DFT results

Compound	Space group	Theory	Remark	Result
tetragonal Nb₅V₄W	P4/mmm	r2SCAN	-	conventional cell volume 159.8 Å³; number of formula units Z 1; volume per atom 15.98 Å³
hexagonal AuSiSr	P-6m2	HSEsol	-	volume of the unit cell 71.65 Å³; number of atoms in the cell 3
Co4Ni5Al	Cmmm	r2SCAN	-	cell volume V 216.4 Å³; number of atoms in the cell 20
trigonal Mo₄TaW	P-3m1	r2SCAN	-	unit cell volume (Z = 1) 96.09 Å³; volume per atom 16.02 Å³
orthorhombic GeSe₃Sr₂Te	Ama2	r2SCAN	-	unit cell volume 893.8 Å³; number of formula units Z 4
LiInSe	Aem2	r2SCAN	-	unit cell volume 291.2 Å³; number of formula units Z 4; volume per atom 24.27 Å³
In3Ga4P2As5	Cm	PBEsol	-	cell volume V (Z = 2) 675.8 Å³; volume per atom 24.14 Å³
Cu7Zn2	P-62m	PBEsol	-	unit cell volume (Z = 1) 106.3 Å³
monoclinic Pb₆S₃SeSn₄Te₆	C2	PBEsol	-	unit-cell volume (40 atoms) 1190 Å³; volume per atom 29.74 Å³
hexagonal CuKTe	P6₃/mmc	r2SCAN	-	cell volume V 171.4 Å³; number of atoms in the cell 6
monoclinic AgBa₂Cd₂CuS₅	Cm	PBEsol	-	unit cell volume 498.1 Å³; number of atoms in the cell 22
orthorhombic F₂OS	Pca2₁	LDA	doubtful: it relaxed to a cell whose proportions differ from the given one's by over 8%	volume of the unit cell 198.7 Å³; number of atoms in the cell 16
orthorhombic CaInSb	Cmcm	vdW-DF-cx	-	unit cell volume 364.1 Å³; number of atoms in the cell 12; volume per atom 30.34 Å³
2H-S₂Ta	-	r2SCAN+D3(BJ)	doubtful: a label or description may not fit the structure that was computed	cell volume (6 atoms) 117.4 Å³
tetragonal GaMg₄Sn	P4/mmm	LDA	-	cell volume V 141.2 Å³; number of formula units Z 1
rhombohedral AlBN₂	R3m	PBEsol	-	volume of the unit cell (hexagonal axes) 195.8 Å³; number of atoms in the cell 24